At the DFT-PBEsol level, Th2NBiO (P3m1) shows a volume of the conventional unit cell of 107.4 Å³ and a number of atoms in the cell of 5. According to MACE-MPA-0+D3(BJ) (machine-learned potential), BiSbSiO5 (Cm) has a volume of the unit cell (32 atoms) of 445.0 Å³ and a volume per atom of 13.91 Å³.